tetragonal Rh4 Ti3 V1 (space group I4/mmm, No. 139); MACE-MPA-0 (machine-learned potential); cell volume V 234.2 Å³; number of formula units Z 2
tetragonal Al2 Ba1 Ga2 (space group I4/mmm, No. 139); DFT-PBEsol; cell volume V (Z = 2) 217.8 Å³
monoclinic Bi3 I3 Sb4 (space group C2/m, No. 12); DFT-PBEsol; cell volume V (20 atoms) 715.2 Å³
Sc2GeSe4 (space group C2/m); DFT-HSE06; cell volume V 343.9 Å³; number of atoms in the cell 14
Ta7Nb (space group I4/mmm); DFT-r2SCAN; cell volume V 288.5 Å³; number of formula units Z 2; volume per atom 18.03 Å³
monoclinic Ba1 O3 Pd1 (space group C2/m, No. 12); DFT-PBEsol; cell volume V 292.0 Å³; number of atoms in the cell 20
monoclinic Ni1 Pt3 Si4 (space group Pm, No. 6); SevenNet-0 (machine-learned potential); cell volume V 116.8 Å³; number of atoms in the cell 8
Li2Ba4Cd3P6 (space group Cmcm); r²SCAN+rVV10; cell volume V (Z = 4) 1490 Å³